DFT results

formula, space group, case, experiment, method, remark, result
CaTiAu2Ge, I-4m2, -, -, HISS, -, density of states within about 0.2 eV of the Fermi energy 0.400 states/eV per atom
YRh2PdB, P4/mmm, -, -, DFT (r2SCAN), -, interband contribution to ε2 at 0.5 eV 9.1; interband contribution to ε2 at 0.75 eV 14; interband contribution to ε2 at 1 eV 18; interband contribution to ε2 at 1.25 eV 23; interband contribution to ε2 at 1.5 eV 34; interband contribution to ε2 at 2 eV 33
monoclinic La₂OC₂N₄, No. 15, -, -, DFT (r2SCAN), -, αe 3.30; Eb (electron polaron) 184 meV; electron polaron mass 3.2 m_0; mean longitudinal optical phonon energy 53 meV
orthorhombic CdV₂O₉P₂, No. 62, -, -, r2SCAN+U, -, effective DOS Nv (T = 300 K) 8e+19 cm⁻³; splitting between the top valence band and the next same-spin band 0.00 eV; energy offset to the valence-band maximum of the other spin channel 2.09 eV
In2S3, Imm2, -, -, r2SCAN + spin-orbit coupling, -, "σaa/τ at zero doping and T = 900 K 0.0049 ×10¹⁸ per Ω m s; relaxation-time-normalized electrical conductivity of the undoped crystal parallel to the b axis at 900 K 0.0028 ×10¹⁸ per Ω m s; σc/τ (undoped, 900 K) 0.0034 ×10¹⁸ per Ω m s"
gray As, No. 166, -, As (amorphous): band gap 1.18 eV (300 K), HISS, -, calculated VBM–CBM gap 0.0 eV
orthorhombic InAu₂AgMg₂Y₃, No. 38, -, -, DFT (r2SCAN), -, Y 4d electron count per atom (filled states) 2.2; occupied Y 4d band centre relative to EF -2.06 eV; Ag 4d electron count per atom (filled states) 9.8; occupied Ag 4d band centre relative to EF -5.46 eV; Au 5d electron count per atom (filled states) 9.6; occupied Au 5d band centre relative to EF -5.08 eV
Mg2Sc2MoWO8, C2/m, at 10 GPa, -, hybrid DFT (HSE06), not the ground state, lowest zone-center optical phonon frequency (negative if imaginary) -255.8 1/cm
C4H8MgN2O8S, P-1, -, -, r2SCAN+rVV10, -, calculated Eg^dir 3.60 eV
monoclinic NpAg₃Se₄, No. 12, -, -, hybrid DFT (HSE06), -, calculated VBM–CBM gap 0.0 eV
MgMo3S4, P-1, -, -, GW (G₀W₀@r2SCAN), -, calculated VBM–CBM gap 1.7 eV
Sc2MgRu, P4/mmm, -, -, DFT (r2SCAN), -, K0 74 GPa
tetragonal Rh₅Mg₂SiB₂, No. 127, -, -, DFT (r2SCAN), -, K0 219 GPa
triclinic Nb₂O₇C, No. 2, -, -, "the study of doping limits (r2SCAN, against HSE06's band edges)", -, depth of the n-type pinning level below the bottom of the conduction band -0.17 eV
Rh2Bi3, R-3c, -, -, DFT (r2SCAN), -, mean Bader atomic volume of rhodium 19.8 Å³; mean Bader atomic volume of bismuth 27.0 Å³
hexagonal elpasolite CrNaCs₂F₆, -, -, -, r2SCAN+rVV10, -, mass density 4.58 g/cc; energy above the convex hull of competing phases -48 meV/atom; crystal binding energy relative to isolated atoms 4.38 eV per atom